We ran HSE06 on LiMgHgSb (F-43m) and found that its calculated density is 6.710 g/cm3, its average nearest-neighbour interatomic distance is 3.052 angstrom, its length of lattice vector a is 7.047 angstrom and its ⟨dNN⟩ (Sb site, 8-fold coordination) is 3.052 angstrom.

When Y3ZrPd12 (P4/mmm) is calculated with r2SCAN, the ⟨q_Bader⟩(Y) is 1.73 e, the ⟨q_Bader⟩(Zr) is 1.82 e and the ⟨q_Bader⟩(Pd) is -0.58 e.

We ran r2SCAN+U on CsV2WO8 (P-3m1) and found that its atomic volume is 18.4 Å3/atom.

When Tl3Bi2CrSe6 (C2/m) is calculated with r2SCAN+rVV10, the mean Bader basin volume V_Bader of Tl is 30.0 Å³, the mean Bader basin volume V_Bader of Bi is 23.7 Å³, the mean Bader basin volume V_Bader of Cr is 11.3 Å³ and the mean Bader basin volume V_Bader of Se is 29.9 Å³.

When P42/mnm IrO2(100) on Fm-3m HfO2(111) is calculated with r2SCAN+rVV10 with HSE06 band edges (remark: this method failed a lab check: a barrier's change between two metals on one substrate), the n-type SBH is 3.04 eV and the p-type SBH is 2.39 eV.

We ran r2SCAN on WRhCoCu (F-43m) (remark: doubtful) and found that its atomic volume is 13.2 Å3/atom.

As measured, Ge0.30Se0.70 (alloy, amorphous) has a density of 4.34 g/cm³. We ran r2SCAN+rVV10 on Ge3Se7 (C2) and found that its calculated density is 4.66 g/cm3, its energy relative to competing phases is 9 meV/atom and its crystal binding energy relative to isolated atoms is 3.37 eV per atom.

We ran r2SCAN on Rb2PtCd(100) surface (Cmcm) and found that its specific surface energy is 0.27 J/m2.